r2SCAN+rVV10 run on Cs2Pd3Se4 in Fmmm, No. 69 finished: net moment per formula unit = 0.00 μB
revPBE run on WNb2CrN4 in P-3m1, No. 164 (remark: not the ground state) finished: total magnetic moment per formula unit = 1.16 μB
HISS run on Co4PdNi in Amm2, No. 38 (remark: doubtful: the run may have ended in a false, metastable or unconverged electronic or spin state) finished: magnetic moment = 8.98 μB per formula unit
r2SCAN run on HfGeBr4Cl2 in P1, No. 1 finished: net magnetic moment = 0.00 μB/formula unit
r2SCAN run on KAgF2 in R-3m finished: magnetic moment per formula unit = 0.00 μB
M05-2X run on Cr2Ag2SbS6 in C2/m, No. 12 (remark: other calculations of this phase find no net moment) finished: total magnetic moment = 5.00 μB per formula unit
r2SCAN run on LiCaP in Pnma finished: total magnetic moment = 0.00 μB/formula unit
r2SCAN+rVV10 run on BaSiO2S in Pna21, No. 33 finished: net magnetic moment = 0.00 μB per formula unit